Simulation summary

Sr₆Nb₂O₁₁ (space group P1)
functional: r²SCAN
electron density of states mass: 1.6 m_e
effective density of conduction states at 300 K: 5.2e+19 per cm³
distance to the next conduction band: 0.02 eV
hole mass: 8.8 m_e
hole density of states mass: 10 m_e
effective density of valence states at 300 K: 7.9e+20 per cm³

ordered HfGe₀.₅Si₁.₅ (space group C222₁)
functional: r²SCAN
magnetic moment: 0.00 μB/atom

Rb₂GeTeSeS (space group C2/m)
functional: r2SCAN+rVV10
energy above hull: 8 meV/atom
cohesive energy: 3.30 eV/atom
density: 3.86 g/cm³
formation energy with spin-orbit coupling: -0.966 eV/atom

Cu₃NbSe₃S (space group R3m)
functional: r²SCAN
hole mass (in the ab plane): 0.85 m_e
hole mass (along c): 0.96 m_e

trititanium aluminide (space group Pm-3n)
functional: r²SCAN
magnetic moment: 0.18 μB/atom

ordered In₀.₈₇₅Al₀.₁₂₅Sb (space group Pmm2), [001] axis strained uniaxially by -4.5%
functional: r2SCAN-L
remark: doubtful: the cells may differ in a second way, such as a distortion that only some of them made, so their differences needn't come from the stated change
density of states within about 0.4 eV of the Fermi level: 0.400 states/eV per atom

strontium fluoride (space group P-62m), temp. 300 K
functional: r²SCAN
median free path (heat carriers): 7.7 nm
median speed (heat carriers): 2.8 km/s
median lifetime (heat carriers): 2.3 ps

InRuF₆ (space group R-3)
functional: r²SCAN
magnetisation: 0.11 T

Ca₂FeSi₂ (space group C2/m)
functional: r²SCAN
field gradient Vzz (Fe): 1.51 ×10²¹ V/m²
field gradient's asymmetry (Fe): 0.71

Li₅SbS₃I₂ (space group Pnnm)
functional: r²SCAN
electron density of states mass: 0.69 m_e
effective density of conduction states at 300 K: 1.4e+19 per cm³
distance to the next conduction band: 0.08 eV
hole mass: 2.4 m_e
hole density of states mass: 7.8 m_e
effective density of valence states at 300 K: 5.5e+20 per cm³

CsCo₄Cl₈ (space group P3)
functional: r2SCAN+U+rVV10
calculated least direct gap: 0.40 eV

Mg2PtGa6 (space group C2/m)
functional: r²SCAN
elastic constant (C11): 92.6 GPa
elastic constant (C12): 88.5 GPa
elastic constant (C13): 60.4 GPa
elastic constant (C22): 96.1 GPa
elastic constant (C23): 57.7 GPa
elastic constant (C33): 153 GPa

LiMnSnS4 (space group Imma)
functional: r2SCAN shifted to the HSE06 gap
refractive index at 589 nm (along a): 2.67
refractive index at 589 nm (along b): 2.57
refractive index at 589 nm (along c): 2.24

K2GeF6 (space group P63mc)
functional: r²SCAN
electron density of states mass: 0.66 m_e
effective density of conduction states at 300 K: 1.3e+19 per cm³
distance to the next conduction band: 0.95 eV
hole mass: 16 m_e
hole density of states mass: 22 m_e
effective density of valence states at 300 K: 2.6e+21 per cm³

ordered Hg₀.₆Zn₀.₄Te (space group R3m)
functional: Stillinger-Weber (force field)
lowest optical phonon at the zone centre (negative if imaginary): 22.94 cm⁻¹

NiSi (001) [Pnma]/Si₂CN₄ (100) [Aea2]
functional: r2SCAN+rVV10
remark: this method failed a lab check: work of separation
work of separation: 1.83 J/m²